Computed values

Calculations on ordered ZrS1.25Se0.75 in Cm, No. 8 with r2SCAN+D3(BJ) yield a ⟨d⟩ from the Zr site to its 6 NNs of 2.632 Å.